First-principles data

1. CaLuYO4 [Pnma]: HSE06 bandgap calculated with spin–orbit coupling (SOC) 5.05 eV
2. rhombohedral dipotassium magnesium dicarbonate [R-3m]: r²SCAN potassium phonon band centre 153 cm-1, magnesium phonon band centre 297 cm-1, carbon phonon band centre 1007 cm-1, oxygen phonon band centre 495 cm-1
3. rhombohedral As2 B1 Ga1 [R3m]: r2SCAN0 theoretical band gap 1.83 eV
4. SrLaCoO4 [I4mm]: r2SCAN+U volume per atom 12.7 Å³ per atom
5. orthorhombic Cs4 F10 Mg3 [Cmce]: r²SCAN electron m* (∥ c) 0.46 m0, effective mass of electrons along the crystallographic a axis 0.52 m0, b-axis electron effective mass 0.53 m0
6. cubic Al1 In1 Sc2 [Fm-3m]: r²SCAN bulk modulus K 77 GPa
7. hexagonal Cu5 Zn1 [P-62m]: r²SCAN bulk modulus K 154 GPa
8. non-crystalline Si0.51Al0.38Ca0.11OxNy (N/(N+O) = 0.41): r2SCAN+rVV10 (remark: a learned potential made the glass) material density 2.974 g/cm³, elastic modulus 160 GPa, average cation coordination number 4.39, mean bond length ⟨d⟩ 1.869 angstrom, ΔEf -2.29 eV per atom
9. SrGa2I8 [C2/m]: r2SCAN+rVV10 magnitude of CQ(Ga) 11.2 MHz, Ga NQR frequency ν_NQR (highest line) 5.61 MHz
10. trigonal Ca2 Mg1 S3 [P-3m1]: evGW0@r2SCAN theoretical band gap 4.70 eV
11. La2Ni4SnP3 [P-4m2]: r²SCAN unscreened Drude plasma energy 3.64 eV, minimum unscreened plasma energy over polarizations 2.73 eV, lowest plasmon frequency 15.81 eV, fraction of incident sunlight absorbed by an opaque specimen 49 %, visible transmittance T_vis at a film thickness of 10 nm 31 %, hyperbolic spectral bandwidth Δ(ħω) 0.00 eV
12. tetragonal Ni9 Si2 Ta1 [P4/mmm], neutral silicon-on-nickel antisite (Si_Ni) (site 3 of 4), supercell size: 48 atoms: r²SCAN average outward displacement of the defect's nearest neighbors -0.003 angstrom, largest host-atom relaxation distance 0.118 angstrom
13. PrFe2C2 [I4/mmm]: PET-OMat-S (machine-learned potential) elastic stiffness constant C44 57.96 GPa, Poisson's ratio (Hill) 0.272, longitudinal sound speed in the polycrystalline material 5.896 km s⁻¹, transverse acoustic velocity vT in polycrystalline form 3.299 km s⁻¹, Debye temperature derived from elastic moduli 474.8 K
14. rhombohedral Cr6 Lu2 Mo1 N9 [R-3]: HSE06 E (HSE06) 444 GPa, G 184.4 GPa, HSE06 bulk modulus 249 GPa
15. monoclinic Al10 O19 Si2 [Pm]: r2SCAN+rVV10 κL along a at 300 K (BTE, r2SCAN) 7.62 W/m-K, component of the lattice thermal conductivity tensor along b at 300 K (DFT-r2SCAN, BTE) 34.06 W/m-K, lattice thermal conductivity along [001] at 300 K obtained by solving the BTE with r2SCAN force constants 7.15 W/m-K, κ-weighted median phonon MFP (r2SCAN, BTE, 300 K) 27.2 nm, isotopically pure average lattice thermal conductivity at 300 K (r2SCAN, BTE) 16.32 W/m-K, relative weight of four-phonon processes in the scattering of heat-conducting phonons at 300 K (r2SCAN Boltzmann transport) 7.8 %
16. monoclinic Ga6 In5 [C2/m]: r²SCAN smallest gallium–gallium separation d_min 2.70 angstrom, minimum In–Ga interatomic distance 2.90 angstrom